Computed values

With r2SCAN meta-GGA, we obtain for Nd3NiGaSe7 in P63 a total magnetic moment without the 4f contribution of 0.00 μB per formula unit.